Simulation summary

DFT-r2SCAN gives barite-type CaSO4 a calculated band gap of 6.97 eV.